DFT (LDA) gives perovskite NaZnF3 a conventional cell volume (20 atoms) of 220.7 Å³.